DFT results

β-Si₃N₄, Au dopant on a Si site
functional: r²SCAN with HSE06 band edges
unpaired electrons (charge 0): 1
unpaired electrons (charge -2): 1
unpaired electrons (charge -3): 0.00

Y₂Se₃ [No. 70], Y self-interstitial
functional: r²SCAN+rVV10 with HSE06 band edges
remark: further charges may be stable
unpaired electrons (charge +3): 0.00
unpaired electrons (charge +2): 1

rhombohedral LaGaO3 [R-3c], Ga on La's site
functional: r²SCAN with HSE06 band edges
unpaired electrons (charge +2): 0.00
unpaired electrons (charge +1): 1
unpaired electrons (charge 0): 0.00
unpaired electrons (charge -2): 0.00

defect chalcopyrite HgAl2Se4 [I-4], Mn on Al's site, site 2c at 0 0.5 0.25
functional: r²SCAN with HSE06 band edges
remark: further charges may be stable
unpaired electrons (charge +2): 2
unpaired electrons (charge +1): 3
unpaired electrons (charge 0): 4
unpaired electrons (charge -1): 5

RbLaW₂O₈ [No. 12], F dopant on an O site, site 4i at 0.08 0 0.91
functional: r²SCAN with HSE06 band edges
unpaired electrons (charge +1): 0.00
unpaired electrons (charge 0): 1
unpaired electrons (charge -1): 0.00

ferroelectric orthorhombic ZrO₂, B dopant on a Zr site
functional: r²SCAN with HSE06 band edges
unpaired electrons (charge +3): 0.00
unpaired electrons (charge +2): 1
unpaired electrons (charge +1): 0.00
unpaired electrons (charge -1): 0.00

SrSb₂F₁₂ [No. 2], Si dopant on a Sb site
functional: r²SCAN+rVV10 with HSE06 band edges
remark: further charges may be stable
unpaired electrons (charge 0): 1
unpaired electrons (charge -1): 0.00

MgZn₂Se₃ [No. 9], Fe dopant on a Mg site
functional: r²SCAN with HSE06 band edges
unpaired electrons (charge +1): 5
unpaired electrons (charge 0): 4
unpaired electrons (charge -1): 3

ordered In₀.₅Al₀.₅N [No. 26], In vacancy
functional: r²SCAN with HSE06 band edges
unpaired electrons (charge +3): 0.00
unpaired electrons (charge +1): 0.00
unpaired electrons (charge 0): 3
unpaired electrons (charge -1): 2
unpaired electrons (charge -2): 1

ordered MgGe₀.₅Si₀.₅N₂ [No. 31], Mg vacancy
functional: r²SCAN with HSE06 band edges
unpaired electrons (charge +4): 0.00
unpaired electrons (charge +2): 0.00
unpaired electrons (charge 0): 0.00
unpaired electrons (charge -1): 1
unpaired electrons (charge -2): 0.00

chalcopyrite In₀.₅Ga₀.₅P, P self-interstitial
functional: r²SCAN with HSE06 band edges
unpaired electrons (charge +1): 0.00
unpaired electrons (charge 0): 1
unpaired electrons (charge -1): 0.00

ordered Hg₀.₂₅Zn₀.₇₅Se [No. 31], Se antisite on the Zn site, site 2a at 0 0.83 0.49
functional: r²SCAN+rVV10 with HSE06 band edges
unpaired electrons (charge +2): 0.00
unpaired electrons (charge +1): 1
unpaired electrons (charge 0): 0.00
unpaired electrons (charge -2): 0.00

YSc₂In₃Se₆ [No. 12], Zr dopant on an Y site
functional: r²SCAN+rVV10 with HSE06 band edges
unpaired electrons (charge +1): 0.00
unpaired electrons (charge 0): 1
unpaired electrons (charge -1): 2

KCaF3 [Pnma], La on Ca's site
functional: r²SCAN with HSE06 band edges
unpaired electrons (charge +1): 0.00
unpaired electrons (charge 0): 1

Al₄SiO₈ [No. 12], Mg dopant on an Al site, site 4i at 0.24 0 0.64
functional: r²SCAN with HSE06 band edges
remark: further charges may be stable
unpaired electrons (charge 0): 1
unpaired electrons (charge -1): 0.00

Sc(TeO3)F [Pnna], Zr on Sc's site, site 4c at 0.25 0 0.18
functional: r²SCAN with HSE06 band edges
unpaired electrons (charge +1): 0.00
unpaired electrons (charge 0): 1
unpaired electrons (charge -1): 0.00